Calculated properties

Task: estimate the SevenNet-l3i5 (machine-learned potential) result for FeCdIn8 [C222] (remark: doubtful: it relaxed to a cell whose proportions differ from the given one's by over 8%).
Answer: unit cell volume (Z = 2) 503.9 Å³ and volume per atom 25.19 Å³

Q: What does PET-OMAD-S (machine-learned potential) give for trigonal PbHgSe$_{2}$ [P-3m1]?
A: The unit cell volume (Z = 1) is 102.9 Å³ and the volume per atom is 25.74 Å³.

Q: What does r2SCAN give for trigonal Sr$_{4}$TaP [P-3m1]?
A: The unit cell volume (Z = 13) is 3414 Å³.

Task: estimate the r2SCAN result for orthorhombic Ti$_{3}$NiN [Cmcm].
Answer: unit cell volume (20 atoms) 253.4 Å³ and volume per atom 12.67 Å³

Task: estimate the r2SCAN result for ZrIrSi [Pnma].
Answer: unit cell volume 192.4 Å³ and number of atoms in the cell 12

Q: What does PBEsol give for hexagonal KHg$_{2}$ [P6$_{3}$/mmc]?
A: The unit cell volume is 342.8 Å³ and the number of formula units Z is 4.

Task: estimate the HSEsol result for rhombohedral Ba$_{3}$Ge$_{2}$O$_{4}$Te$_{3}$ [R3m].
Answer: unit cell volume (hexagonal axes, Z = 3) 918.0 Å³

Task: estimate the PBEsol result for rhombohedral TlSiP [R3m].
Answer: unit cell volume (hexagonal axes) 438.5 Å³ and number of atoms in the cell 18

Task: estimate the PBEsol result for hexagonal LaNiZn$_{4}$ [P-6m2].
Answer: unit cell volume (Z = 1) 99.08 Å³

Q: What does r²SCAN+rVV10 give for monoclinic Tl$_{4}$SeS [C2/m]?
A: The unit cell volume (12 atoms) is 369.0 Å³.

Task: estimate the r2SCAN result for cubic RhBe [Pm-3m].
Answer: unit cell volume (2 atoms) 21.12 Å³

Task: estimate the r²SCAN+rVV10 result for orthorhombic Ba$_{2}$Lu$_{2}$O$_{5}$ [Ima2].
Answer: unit cell volume 636.8 Å³ and number of formula units Z 4

Q: What does r²SCAN+rVV10 give for tetragonal Tl$_{5}$AgS$_{8}$ [P-4]?
A: The unit cell volume is 364.6 Å³ and the number of formula units Z is 1.

Q: What does PBEsol give for monoclinic Ru$_{2}$Ni$_{2}$SiGe$_{3}$ [Pm]?
A: The unit cell volume is 107.9 Å³ and the number of formula units Z is 1.

Q: What does r2SCAN give for monoclinic Si$_{3}$B$_{4}$ [P2/m]?
A: The unit cell volume is 547.7 Å³, the number of atoms in the cell is 42 and the volume per atom is 13.04 Å³.

Q: What does MS0 give for monoclinic Na$_{2}$AcYS$_{4}$ [P2/m]?
A: The unit cell volume is 199.7 Å³ and the number of atoms in the cell is 8.